Simulation summary

monoclinic gallium metaphosphate (P21/c) was studied in r2SCAN, where its occupation n_4s per Ga atom equals 0.5, its mean energy of the filled gallium 4s states measured from the valence band edge equals -7.32 eV, its occupation n_4p per Ga atom equals 0.8, its mean energy of the filled gallium 4p states measured from the valence band edge equals -5.07 eV, its occupation n_3p per P atom equals 1.1 and its mean energy of the filled phosphorus 3p states measured from the valence band edge equals -5.55 eV. Within r2SCAN, CaHfTiIr2 (I-4m2) is found to have an occupation n_5d per Hf atom of 3.1, an occupied Hf 5d band centre relative to E_F of -2.72 eV, an occupation n_3d per Ti atom of 2.8, an occupied Ti 3d band centre relative to E_F of -2.18 eV, an occupation n_5d per Ir atom of 8.1 and an occupied Ir 5d band centre relative to E_F of -3.16 eV. cubic Ti6AuSn (Pm-3) was studied in r2SCAN, where its occupation n_3d per Ti atom equals 3.0, its occupied Ti 3d band centre relative to E_F equals -1.19 eV, its occupation n_5d per Au atom equals 9.4, its occupied Au 5d band centre relative to E_F equals -5.49 eV, its occupation n_5s per Sn atom equals 1.3 and its occupied Sn 5s band centre relative to E_F equals -8.43 eV. Within r2SCAN, ZrTa3Nb4 (P4/mmm) is found to have an occupation n_4d per Zr atom of 3.1, an occupied Zr 4d band centre relative to E_F of -1.57 eV, an occupation n_5d per Ta atom of 3.9, an occupied Ta 5d band centre relative to E_F of -1.61 eV, an occupation n_4d per Nb atom of 4.3 and an occupied Nb 4d band centre relative to E_F of -1.63 eV. Within r2SCAN, Hf4AlC2Bi (P-6m2) is found to have an occupation n_5d per Hf atom of 3.0, an occupied Hf 5d band centre relative to E_F of -3.10 eV, an occupation n_3p per Al atom of 2.2, an occupied Al 3p band centre relative to E_F of -2.33 eV, an occupation n_2p per C atom of 3.3 and an occupied C 2p band centre relative to E_F of -3.88 eV. CaLaZn2Ga2 (P-3m1) was studied in r2SCAN, where its occupation n_5d per La atom equals 2.4, its occupied La 5d band centre relative to E_F equals -1.95 eV, its occupation n_4f per La atom equals 0.1, its occupied La 4f band centre relative to E_F equals -1.24 eV, its occupation n_3d per Zn atom equals 9.9 and its occupied Zn 3d band centre relative to E_F equals -7.23 eV. Within r2SCAN, orthorhombic GdYScSbO7 (Imma) is found to have an occupation n_5d per Gd atom of 1.1, a mean energy of the filled gadolinium 5d states measured from the valence band edge of -2.65 eV, an occupation n_4f per Gd atom of 7.1, a mean energy of the filled gadolinium 4f states measured from the valence band edge of -2.65 eV, an occupation n_4d per Y atom of 1.1 and a mean energy of the filled yttrium 4d states measured from the valence band edge of -2.94 eV. Within r2SCAN, tetragonal Li5Au2Tl (I4/mmm) is found to have an occupation n_5d per Au atom of 9.8, an occupied Au 5d band centre relative to E_F of -4.48 eV, an occupation n_6s per Tl atom of 1.6, an occupied Tl 6s band centre relative to E_F of -6.57 eV, an occupation n_6p per Tl atom of 2.8 and an occupied Tl 6p band centre relative to E_F of -1.32 eV. Within r2SCAN, HfNbMnFe (P4mm) is found to have an occupation n_5d per Hf atom of 3.2, an occupied Hf 5d band centre relative to E_F of -2.29 eV, an occupation n_4d per Nb atom of 4.3, an occupied Nb 4d band centre relative to E_F of -2.59 eV, an occupation n_3d per Mn atom of 6.0 and an occupied Mn 3d band centre relative to E_F of -1.50 eV. Within r2SCAN+rVV10, monoclinic Tl2Pb2Se3 (C2/m) is found to have an occupation n_4p per Se atom of 4.5 and a mean energy of the filled selenium 4p states measured from the valence band edge of -2.37 eV. Within r2SCAN+rVV10, tetragonal Cs2Yb2BiAs (P4mm) is found to have an occupation n_5p per Cs atom of 5.9, a mean energy of the filled cesium 5p states measured from the valence band edge of -10.83 eV, an occupation n_5d per Yb atom of 1.5, an occupation n_4f per Yb atom of 13.9, a mean energy of the filled ytterbium 4f states measured from the valence band edge of -0.07 eV and an occupation n_6s per Bi atom of 1.6. SrFe4As12 skutterudite was studied in r2SCAN, where its occupation n_3d per Fe atom equals 7.0, its occupied Fe 3d band centre relative to E_F equals -1.54 eV, its occupation n_4s per As atom equals 1.7, its occupied As 4s band centre relative to E_F equals -10.91 eV, its occupation n_4p per As atom equals 3.4 and its occupied As 4p band centre relative to E_F equals -3.42 eV. Within r2SCAN+rVV10, InSn2Bi (R3m) is found to have an occupation n_5s per In atom of 1.3, an occupied In 5s band centre relative to E_F of -5.22 eV, an occupation n_5p per In atom of 1.8, an occupied In 5p band centre relative to E_F of -3.76 eV, an occupation n_5s per Sn atom of 1.6 and an occupied Sn 5s band centre relative to E_F of -6.82 eV. tetragonal Ru2Zn2Ge (P4/mbm) was studied in r2SCAN, where its occupation n_4p per Ge atom equals 2.8 and its occupied Ge 4p band centre relative to E_F equals -3.95 eV. Within r2SCAN+rVV10, monoclinic CaY3Bi4 (P2/c) is found to have an occupation n_4d per Y atom of 1.9, an occupation n_6s per Bi atom of 1.7, an occupied Bi 6s band centre relative to E_F of -10.14 eV, an occupation n_6p per Bi atom of 4.0 and an occupied Bi 6p band centre relative to E_F of -1.55 eV. Within r2SCAN+U+rVV10, cubic Rb2MnCl6 (Fm-3m) is found to have an occupation n_4p per Rb atom of 6.0, a mean energy of the filled rubidium 4p states measured from the valence band edge of -8.43 eV, an occupation n_3d per Mn atom of 5.0, a mean energy of the filled manganese 3d states measured from the valence band edge of -3.85 eV, an occupation n_3p per Cl atom of 5.5 and a mean energy of the filled chlorine 3p states measured from the valence band edge of -1.56 eV. tetragonal PdIn6 (P4/mmm) was studied in r2SCAN, where its occupation n_4d per Pd atom equals 9.3, its occupied Pd 4d band centre relative to E_F equals -3.47 eV, its occupation n_5s per In atom equals 1.2, its occupied In 5s band centre relative to E_F equals -4.88 eV, its occupation n_5p per In atom equals 1.8 and its occupied In 5p band centre relative to E_F equals -3.54 eV. Within r2SCAN, tetragonal Ca2Ni4ZnSn3 (P-4m2) is found to have an occupation n_3d per Ni atom of 9.0, an occupied Ni 3d band centre relative to E_F of -1.70 eV, an occupation n_3d per Zn atom of 10, an occupied Zn 3d band centre relative to E_F of -7.28 eV, an occupation n_5s per Sn atom of 1.6 and an occupied Sn 5s band centre relative to E_F of -7.81 eV. orthorhombic Y5NiBi2 (Pnma) was studied in r2SCAN+rVV10, where its occupation n_4d per Y atom equals 2.1, its occupied Y 4d band centre relative to E_F equals -1.82 eV, its occupation n_3d per Ni atom equals 8.8, its occupied Ni 3d band centre relative to E_F equals -2.14 eV, its occupation n_6s per Bi atom equals 1.6 and its occupied Bi 6s band centre relative to E_F equals -11.47 eV. Au2NbVS4 (P-6m2) was studied in r2SCAN, where its occupation n_3p per S atom equals 4.5 and its occupied S 3p band centre relative to E_F equals -4.58 eV. monoclinic Ag2Ga3Al4 (C2/m) was studied in r2SCAN, where its occupation n_3p per Al atom equals 2.1 and its occupied Al 3p band centre relative to E_F equals -4.62 eV. Within r2SCAN, MgAu14Zn (P4/mmm) is found to have an occupation n_5d per Au atom of 9.8, an occupied Au 5d band centre relative to E_F of -4.52 eV, an occupation n_3d per Zn atom of 10 and an occupied Zn 3d band centre relative to E_F of -7.81 eV. Y8SiTe3S3 (R-3m) was studied in r2SCAN+rVV10, where its occupation n_5p per Te atom equals 4.5, its occupied Te 5p band centre relative to E_F equals -4.09 eV, its occupation n_3p per S atom equals 4.6 and its occupied S 3p band centre relative to E_F equals -5.46 eV. Within r2SCAN+rVV10, Ba5Sb2O2 (C2/m) is found to have an occupation n_2p per O atom of 5.3 and a mean energy of the filled oxygen 2p states measured from the valence band edge of -2.58 eV.